Computed values

TiTa6Nb2 (P-3m1)
functional: PBEsol
volume of the conventional unit cell (9 atoms): 157.1 Å³

CdMg2SSe2 (Imm2)
functional: MACE-MPA-0 (machine-learned potential)
volume of the conventional unit cell: 321.7 Å³
number of formula units Z: 2

ordered Ga0.5In0.5S (R-3m)
functional: optB88-vdW
volume of the conventional unit cell (hexagonal axes): 259.0 Å³
number of atoms in the cell: 12
volume per atom: 21.59 Å³

Ti3TaFe8AlSi3 (Pm-3m)
functional: r2SCAN
volume of the conventional unit cell: 185.9 Å³
number of formula units Z: 1

ScInLa2Se6 (Pm)
functional: PBEsol
volume of the conventional unit cell: 268.6 Å³
number of formula units Z: 1

Zr2FeIn3 (P6_3/mmc)
functional: PBEsol
remark: not the ground state
volume of the conventional unit cell: 234.3 Å³
number of formula units Z: 2

Ti3B (Pmn2_1)
functional: r2SCAN
volume of the conventional unit cell: 224.3 Å³
number of formula units Z: 4

CaCd2 (Fd-3m)
functional: r2SCAN
volume of the conventional unit cell (Z = 8): 601.4 Å³
volume per atom: 25.06 Å³

zinc-blende GeC
functional: r2SCAN
volume of the conventional unit cell (Z = 4): 95.31 Å³
volume per atom: 11.91 Å³

Rb2O2 (Pnma)
functional: r2SCAN
volume of the conventional unit cell: 336.2 Å³
number of atoms in the cell: 16

Y5Sc3Sb6As2 (R-3m)
functional: r2SCAN
volume of the conventional unit cell (hexagonal axes, Z = 3): 1300 Å³

Li8MnCr(PO4)2P2 (P-4)
functional: HSE06
volume of the conventional unit cell (Z = 1): 260.0 Å³